Simulation summary

r2SCAN+rVV10 and r2SCAN run on tetragonal Ag₂ZnSiTe₄ in I-42m, #121 finished: electron Frohlich coupling = 0.145, electron polaron binding = 3.2 meV, electron polaron mass = 0.095 m_e, hole Frohlich coupling = 0.307, hole polaron binding = 6.9 meV, hole polaron mass = 0.45 m_e
DFT (r2SCAN) run on tetragonal cobalt zinc silicide (Co₂ZnSi) in P4/mmm, #123 finished: volume = 11 Å³ per atom